Simulation summary

crystal & symmetry & functional & direct absorption edge (α = 1 μm⁻¹) [eV] & calculated onset–gap separation (E$_{onset}$ − E$_{gap}$) [eV] & direct absorption edge (α = 10 μm⁻¹) [eV] & α at 589 nm (direct transitions only) [per μm] & photovoltaic efficiency limit of a 0.5 μm film from direct optical transitions [%] \\
\hline
Cs$_4$Sb$_2$O$_5$ & Cm & r²SCAN+rVV10 shifted to the HSE06 gap & 3.83 & 0.03 & 3.99 & 0.00 & 0.2 \\
KCsGeF$_6$ & P312 & r²SCAN shifted to the HSE06 gap & 8.81 & 0.61 & 9.30 & 0.00 & 0.0 \\
C$_6$H$_{16}$Cl$_2$GeP$_2$ & C2/c & r²SCAN+rVV10 shifted to the HSE06 gap & 4.72 & 0.04 & 4.84 & 0.00 & 0.0 \\
C8H12NNaO10 & P-1 & r²SCAN+rVV10 shifted to the HSE06 gap & 3.84 & 0.08 & 4.00 & 0.00 & 0.2 \\